DFT results

C8H5MnO3 in P21/c was studied in r2SCAN+rVV10, where its formation energy equals -0.33 eV atom⁻¹.

Within r²SCAN, Zr3Al5 in I4/mmm is found to have a n(Zr 4d) per atom summed over filled states of 3.3, a mean energy of the filled zirconium 4d states measured from the Fermi level of -2.03 eV, a n(Al 3p) per atom summed over filled states of 2.1 and a mean energy of the filled aluminum 3p states measured from the Fermi level of -3.30 eV.

Within r2SCAN+U, rhombohedral double perovskite Sr2CrOsO6 (T = 300 K) is found to have a median phonon MFP for thermal transport of 5.2 nm, a κ-weighted median phonon speed of 2.7 km s⁻¹ and a median τ of heat-carrying phonons of 2.5 ps.

A random mixed crystal of InTa0.25Nb0.75O4 in P2/c was studied in r²SCAN, where its average volume per atom equals 12.1 Å³/atom.

Ge2Ga2Se5 in R3m was studied in r2SCAN+rVV10 (remark: without LO-TO splitting), where its ω_max(Γ) equals 262 cm⁻¹.

Pt2CoGa in P2/m was studied in r²SCAN, where its average volume per atom equals 14.0 Å³/atom.

Within r²SCAN, Sr3GaSn3 in C2/m is found to have a formation energy of -0.68 eV atom⁻¹.

Within r²SCAN, Y4LaIn3O12 in P-1 is found to have an electron band mass of 0.44 mₑ.

Co5NiTe8 in F-43m was studied in r²SCAN, where its average volume per atom equals 20.8 Å³/atom.

Within HSE06, Ru5Ni in R32 is found to have a DOS near EF (about ±0.4 eV) of 0.710 states/eV per atom.

Within LDA, Ni2Al3 in P63/mmc (pressurized to 6 GPa) is found to have a DOS near EF (about ±0.2 eV) of 0.442 states/eV per atom.

Within HSE06, Os2AsP3 in Pm is found to have a computed electronic band gap of 1.28 eV.